Computed values

Zn0.3125Cd0.6875Se/MgSe0.25Te0.75 on GaSb(001) by HSE06 + SOC -> electron barrier from the first layer into the second 1.38 eV, hole barrier from the first layer into the second -0.0864 eV, calculated first layer's gap 1.46 eV, calculated second layer's gap 2.76 eV
Sr6CaHf(BO3)6 (R-3), Li on Sr's site by HSE06 (remark: further charges may be stable) -> transition level above valence band (0/-1) 0.85 eV, transition level below conduction band (0/-1) 5.61 eV
Cd4Te3O11(TeO3) (P-1) by r2SCAN -> energy above hull 0.0 meV/atom, cohesive energy 3.64 eV/atom, density 6.59 g/cm³, formation energy with spin-orbit coupling -1.211 eV/atom
BaSr2In2 (P4/mbm, no. 127) by r2SCAN -> bulk modulus 23 GPa
SrPt6Ga4 (P-6m2, no. 187) by r2SCAN -> interband ε2 (3 eV) 12, interband ε2 (5 eV) 6.3
Pn-3m SiC2N4(111)/R-3c alumina(0001) interface by r2SCAN+rVV10 -> shortest distance across 1.64 Å
Rb2NaP (P63/mmc) by r2SCAN+rVV10 (remark: without LO-TO splitting) -> highest zone-center phonon 183 cm-1
SrTh(BO3)2 (R-3) by r2SCAN shifted to the HSE06 gap -> onset of direct absorption at 1 per μm 6.67 eV, calculated onset above band gap 0.29 eV, onset of direct absorption at 10 per μm 7.23 eV, direct absorption at 589 nm 0.00 per μm, efficiency of an ideal solar cell 0.5 μm thick by direct absorption 0.0 %